Within DFT-LDA, ordered Pt₂Ge₀.₅Si₀.₅ (space group P4/mmm) is found to have a near-Fermi-level density of states (DOS, window half-width ≈ 0.4 eV) of 0.271 states/eV per atom.

Within r2SCAN meta-GGA, CoPt₇Ge₄ (space group Pm) is found to have a near-Fermi-level density of states (DOS, window half-width ≈ 0.4 eV) of 0.331 states/eV per atom.

Hf₃Pd₃Zn₂ (space group P6₃/mcm) was studied in r²SCAN+rVV10 (remark: doubtful: the average over energy may be far from the value at the Fermi level itself, and can even change the other way), where its near-Fermi-level density of states (DOS, window half-width ≈ 0.4 eV) equals 0.593 states/eV per atom.

A neutral Mg-site vacancy (site 2 of 4) in Mg₈YZn₄ (space group C2/m) (52-atom supercell) was studied in HSE06 hybrid DFT, where its near-Fermi-level density of states (DOS, window half-width ≈ 0.4 eV) equals 0.295 states/eV per atom.

Sc substituting for Ni (14-fold site) in Ti3Ni4 (space group R-3) (1 in 16) was studied in HSE12s, where its near-Fermi-level density of states (DOS, window half-width ≈ 0.4 eV) equals 0.598 states/eV per atom.

Hf3C2Sb (space group P63/mmc) was studied in WC, where its near-Fermi-level density of states (DOS, window half-width ≈ 0.4 eV) equals 0.342 states/eV per atom.

Within r2SCAN meta-GGA, N incorporated on the C sublattice (site 1 of 3) in ZrTi₅C₆ (space group P3̄m1) (1-in-24 replacement) is found to have a near-Fermi-level density of states (DOS, window half-width ≈ 0.4 eV) of 0.145 states/eV per atom.

Within DFT-LDA, ScIn3Bi2O4 (space group Amm2) is found to have a near-Fermi-level density of states (DOS, window half-width ≈ 0.4 eV) of 0.244 states/eV per atom.